When ScN(001) with a Cu(111) overlayer is calculated with r2SCAN+rVV10, the vertical distance across the interface is 2.34 Å.

We ran PBEsol on Mg2Cd2HgTe5 (Imm2) (+1.6% biaxial strain in the (100) plane, other dimensions held) (remark: without LO-TO splitting) and found that its maximum zone-center phonon frequency (no LO-TO splitting) is 238 cm^-1.